When hole transport in Mg₂Al₂S₅ (#164) is calculated with HSE06 + spin-orbit coupling, the Seebeck coefficient at 900 K (doping 1e+18 per cm³) is 734 μV/K, the Seebeck coefficient at 900 K (doping 1e+19 per cm³) is 536 μV/K, the Seebeck coefficient at 900 K (doping 1e+20 per cm³) is 338 μV/K and the Seebeck coefficient at 900 K (doping 1e+21 per cm³) is 142 μV/K.
We ran HSE06 on TmMo₂O₇F (#13) (remark: 4f levels left out) and found that its calculated least direct gap is 4.58 eV.
We ran HSE06 on ScAs3Se2Te4 (R3m) and found that its calculated band gap is 0.83 eV.
We ran r²SCAN+rVV10 on Cs₂PdSe₈ (#142) and found that its field gradient Vzz (Cs) is 8.31 ×10²¹ V/m², its field gradient's asymmetry (Cs) is 0.41, its quadrupole coupling size (Cs) is 0.689 MHz and its highest NQR line (Cs) is 0.145 MHz.
When Mg₂YPd₃ (#123) is calculated with PBEsol, the density of states within about 0.2 eV of the Fermi level is 0.469 states/eV per atom, the Drude plasma energy (mean over directions) is 5.936 eV, the Drude plasma energy (in the basal plane) is 5.716 eV, the Drude plasma energy (along c) is 6.352 eV, the resistivity times mean free path, ρλ (mean over directions) is 10.45 10⁻¹⁶ Ω m² and the resistivity times mean free path, ρλ (in the basal plane) is 11.44 10⁻¹⁶ Ω m².
We ran the study of adsorption in HSE06+D4 (starting from r²SCAN's structures) on ordered CdGeAs₀.₅P₁.₅(100) (#5) and found that its adsorption energy of CO by HSE06+D4 is -0.45 eV.
When Y6InSe3 (P21/m) is calculated with r²SCAN+rVV10, the electrons per atom (filled shells, Y 4d) is 2.1, the band centre from the Fermi level (filled shells, Y 4d) is -2.16 eV, the electrons per atom (filled shells, In 5s) is 1.2, the band centre from the Fermi level (filled shells, In 5s) is -5.60 eV, the electrons per atom (filled shells, In 5p) is 2.6 and the band centre from the Fermi level (filled shells, In 5p) is -1.52 eV.
When Ba2GaNbO6 (Fm-3m) is calculated with HSE06, the calculated least direct gap is 4.83 eV and the calculated band gap with spin-orbit coupling is 4.80 eV.
We ran r²SCAN+rVV10 on Te₂Se₂O₃ (#1) and found that its volume is 21.2 Å³ per atom.
When TmPO₄ (#141) is calculated with r2SCAN, the highest phonon frequency is 1195 cm-1, the highest longitudinal phonon frequency at gamma is 1195 cm-1, the mean phonon frequency is 484 cm-1, the Debye temperature of the mean phonon frequency is 929 K, the widest phonon gap is 300 cm-1 and the zero point energy is 90.1 meV/atom.
We ran the study of doping limits (r²SCAN+rVV10, against HSE06's band edges) on AgIn₂SbTe₂ (#119) and found that its n-type doping limit below the conduction-band bottom is -0.189 eV and its p-type doping limit above the valence-band top is 0.16 eV.
When FePtAl2 (P4/mmm) is calculated with r2SCAN, the absorption of a small sphere in water (400 to 700 nm) is 15 μm²/μm³ and the absorption of a small sphere in water (700 to 1350 nm) is 8.8 μm²/μm³.